Calculated properties

| compound | space group | system | theory | remark | total (electronic + ionic) dielectric constant |
|---|---|---|---|---|---|
| Cr(N2H5)2(SO4)2 | P-1 | - | r²SCAN+rVV10 and HSE06 | - | 6 |
| Sr2SiSe4 | No. 40 | - | r²SCAN and r²SCAN+rVV10 | - | 10 |
| K3H2F | No. 139 | - | PBEsol | - | 7 |
| Cu2Al2SeSTe2 | No. 5 | uniaxial [010] strain of +3%, laterally clamped | PBEsol | doubtful | 11 |
| SrO3 | No. 41 | - | r²SCAN | - | 9 |
| Er2O2S | P-3m1 | - | r²SCAN | - | 13 |
| caesium tellurate | No. 139 | - | r²SCAN+D3(BJ) | - | 18 |
| YAlSi2O7 | No. 5 | - | r²SCAN | - | 10 |